Simulation summary

We ran r²SCAN on Ga$_3$IrSr (I4mm, tetragonal) and found that its N_4d(E$_F$) of Sr in states/(eV·Sr atom) is 0.41, its N_5d(E$_F$) of Ir in states/(eV·Ir atom) is 0.56, its N_4s(E$_F$) of Ga in states/(eV·Ga atom) is 0.050 and its N_4p(E$_F$) of Ga in states/(eV·Ga atom) is 0.37. When Fe7Ir (Im-3m) is calculated with r²SCAN, the N_3d(E$_F$) of Fe in states/(eV·Fe atom) is 0.70 and the N_5d(E$_F$) of Ir in states/(eV·Ir atom) is 0.32. When SnCo$_2$Y$_2$GeC (Cm, monoclinic) is calculated with r²SCAN, the N_4d(E$_F$) of Y in states/(eV·Y atom) is 0.51, the N_3d(E$_F$) of Co in states/(eV·Co atom) is 0.68, the N_5s(E$_F$) of Sn in states/(eV·Sn atom) is 0.017, the N_5p(E$_F$) of Sn in states/(eV·Sn atom) is 0.26, the N_4s(E$_F$) of Ge in states/(eV·Ge atom) is 0.021 and the N_4p(E$_F$) of Ge in states/(eV·Ge atom) is 0.22. When Ti4VSiSb2 (I4/mcm) is calculated with r²SCAN, the N_3d(E$_F$) of Ti in states/(eV·Ti atom) is 1.19, the N_3d(E$_F$) of V in states/(eV·V atom) is 0.97, the N_3p(E$_F$) of Si in states/(eV·Si atom) is 0.061, the N_5s(E$_F$) of Sb in states/(eV·Sb atom) is 0.011 and the N_5p(E$_F$) of Sb in states/(eV·Sb atom) is 0.091. When Al$_4$ZnZr (Cmmm, orthorhombic) is calculated with r²SCAN, the N_4d(E$_F$) of Zr in states/(eV·Zr atom) is 0.80, the N_3d(E$_F$) of Zn in states/(eV·Zn atom) is 0.010 and the N_3p(E$_F$) of Al in states/(eV·Al atom) is 0.24. When KHgSb (P63/mmc) is calculated with r2SCAN+rVV10, the N_5d(E$_F$) of Hg in states/(eV·Hg atom) is 0.006, the N_5s(E$_F$) of Sb in states/(eV·Sb atom) is 0.00 and the N_5p(E$_F$) of Sb in states/(eV·Sb atom) is 0.074. When Ba$_2$Ge$_2$Bi (P4/mbm, tetragonal) is calculated with r2SCAN+rVV10, the N_5d(E$_F$) of Ba in states/(eV·Ba atom) is 0.26, the N_4s(E$_F$) of Ge in states/(eV·Ge atom) is 0.023, the N_4p(E$_F$) of Ge in states/(eV·Ge atom) is 0.39, the N_6s(E$_F$) of Bi in states/(eV·Bi atom) is 0.040 and the N_6p(E$_F$) of Bi in states/(eV·Bi atom) is 0.21. When GaIrRhZr (I-4m2, tetragonal) is calculated with r²SCAN, the N_4d(E$_F$) of Zr in states/(eV·Zr atom) is 0.24, the N_4d(E$_F$) of Rh in states/(eV·Rh atom) is 0.22, the N_5d(E$_F$) of Ir in states/(eV·Ir atom) is 0.17, the N_4s(E$_F$) of Ga in states/(eV·Ga atom) is 0.020 and the N_4p(E$_F$) of Ga in states/(eV·Ga atom) is 0.18. We ran r²SCAN on CoY$_2$Ge$_2$ (C2/m, monoclinic) and found that its N_4d(E$_F$) of Y in states/(eV·Y atom) is 0.59, its N_3d(E$_F$) of Co in states/(eV·Co atom) is 1.02, its N_4s(E$_F$) of Ge in states/(eV·Ge atom) is 0.013 and its N_4p(E$_F$) of Ge in states/(eV·Ge atom) is 0.17. We ran r²SCAN on Ga$_8$La$_3$ (Immm, orthorhombic) and found that its N_5d(E$_F$) of La in states/(eV·La atom) is 0.51, its N_4f(E$_F$) of La in states/(eV·La atom) is 0.056, its N_4s(E$_F$) of Ga in states/(eV·Ga atom) is 0.020 and its N_4p(E$_F$) of Ga in states/(eV·Ga atom) is 0.13. When IrNiHf$_2$ (P2$_1$/m, monoclinic) is calculated with r²SCAN, the N_5d(E$_F$) of Hf in states/(eV·Hf atom) is 0.73, the N_3d(E$_F$) of Ni in states/(eV·Ni atom) is 0.29 and the N_5d(E$_F$) of Ir in states/(eV·Ir atom) is 0.21. When Zr$_5$SiSb$_2$ (I4/mcm, tetragonal) is calculated with r²SCAN, the N_4d(E$_F$) of Zr in states/(eV·Zr atom) is 0.80, the N_3p(E$_F$) of Si in states/(eV·Si atom) is 0.087, the N_5s(E$_F$) of Sb in states/(eV·Sb atom) is 0.009 and the N_5p(E$_F$) of Sb in states/(eV·Sb atom) is 0.089. We ran r²SCAN on CuIr$_2$La$_4$ (C2/m, monoclinic) and found that its N_5d(E$_F$) of La in states/(eV·La atom) is 0.83, its N_4f(E$_F$) of La in states/(eV·La atom) is 0.074, its N_5d(E$_F$) of Ir in states/(eV·Ir atom) is 0.18 and its N_3d(E$_F$) of Cu in states/(eV·Cu atom) is 0.078. We ran r²SCAN on ZnNiCo$_2$C (P4/mmm, tetragonal) and found that its N_3d(E$_F$) of Co in states/(eV·Co atom) is 0.31, its N_3d(E$_F$) of Ni in states/(eV·Ni atom) is 0.10, its N_3d(E$_F$) of Zn in states/(eV·Zn atom) is 0.002 and its N_2p(E$_F$) of C in states/(eV·C atom) is 0.045. When La$_6$GeAs$_3$P$_2$ (C2/m, monoclinic) is calculated with r2SCAN+rVV10, the N_3p(E$_F$) of P in states/(eV·P atom) is 0.14. When Au$_3$Mg (Cmcm, orthorhombic) is calculated with r²SCAN, the N_5d(E$_F$) of Au in states/(eV·Au atom) is 0.061. We ran r²SCAN on alpha-Ce2S3 (Pnma) and found that its N_5d(E$_F$) of Ce in states/(eV·Ce atom) is 0.013, its N_4f(E$_F$) of Ce in states/(eV·Ce atom) is 0.46 and its N_3p(E$_F$) of S in states/(eV·S atom) is 0.004. We ran r²SCAN on Ir$_4$ZrCa$_2$Ge$_3$ (P-4m2, tetragonal) and found that its N_3d(E$_F$) of Ca in states/(eV·Ca atom) is 0.35, its N_4d(E$_F$) of Zr in states/(eV·Zr atom) is 0.65, its N_5d(E$_F$) of Ir in states/(eV·Ir atom) is 0.39, its N_4s(E$_F$) of Ge in states/(eV·Ge atom) is 0.050 and its N_4p(E$_F$) of Ge in states/(eV·Ge atom) is 0.32. We ran r²SCAN on Bi$_2$Ag$_5$O$_6$ (P-31m, trigonal) and found that its N_4d(E$_F$) of Ag in states/(eV·Ag atom) is 0.071, its N_6s(E$_F$) of Bi in states/(eV·Bi atom) is 0.41, its N_6p(E$_F$) of Bi in states/(eV·Bi atom) is 0.008 and its N_2p(E$_F$) of O in states/(eV·O atom) is 0.46. When GaY$_8$Ge$_3$Se$_4$ (R-3m, rhombohedral) is calculated with r2SCAN+rVV10, the N_4d(E$_F$) of Y in states/(eV·Y atom) is 0.54, the N_4s(E$_F$) of Ga in states/(eV·Ga atom) is 0.001, the N_4p(E$_F$) of Ga in states/(eV·Ga atom) is 1.35, the N_4s(E$_F$) of Ge in states/(eV·Ge atom) is 0.002, the N_4p(E$_F$) of Ge in states/(eV·Ge atom) is 0.40 and the N_4p(E$_F$) of Se in states/(eV·Se atom) is 0.059.